Simulation summary

half-Heusler NiScSb; DFT-PBEsol; conventional cell volume (Z = 4): 219.4 Å³
Ga2Mn5Ge (space group I-4m2, No. 119); DFT-HSE06 (remark: not the ground state); conventional cell volume (Z = 2): 264.7 Å³
SnNiCu2 (space group Fm-3m, No. 225); SevenNet-l3i5 (machine-learned potential); conventional cell volume: 222.5 Å³; number of atoms in the cell: 16
spinel Sc2CdSe4; DFT-r2SCAN; conventional cell volume: 1434 Å³; number of atoms in the cell: 56; volume per atom: 25.61 Å³
ZnCu2GeSe2S2 (space group Pmn21, No. 31); r2SCANh; conventional cell volume: 321.6 Å³; number of formula units Z: 2
TiScN2 (space group I41/amd, No. 141); DFT-HSE06; conventional cell volume (16 atoms): 162.9 Å³
Nd2MgSnO6 (space group P21/c); DFT-r2SCAN; conventional cell volume: 253.0 Å³; number of atoms in the cell: 20
KLa2NbO6 (space group C2/m); DFT-r2SCAN; conventional cell volume (40 atoms): 631.2 Å³
PbSc2SrO6 (space group P4/mmm, No. 123); PW91; conventional cell volume: 141.9 Å³; number of atoms in the cell: 10
BiSr3O5 (space group P1, No. 1); DFT-r2SCAN; conventional cell volume (Z = 4): 614.5 Å³; volume per atom: 17.07 Å³
monoclinic NbFeO4 (space group P2/c, No. 13); r2SCAN+U; conventional cell volume (12 atoms): 131.3 Å³
BiY2Se4 (space group Imma, No. 74); DFT-r2SCAN; conventional cell volume: 815.9 Å³; number of atoms in the cell: 28; volume per atom: 29.14 Å³
monoclinic Ga2Se3; BEEF-vdW; conventional cell volume: 533.8 Å³; number of atoms in the cell: 20
SnMo2WS8 (space group Pm, No. 6); rev-vdW-DF2; conventional cell volume: 231.4 Å³; number of atoms in the cell: 12
CuFrO (space group Cmcm, No. 63); r2SCAN+rVV10; conventional cell volume (12 atoms): 313.7 Å³; volume per atom: 26.14 Å³
SrNiSi3 (space group Fmm2); SG4; conventional cell volume (20 atoms): 332.5 Å³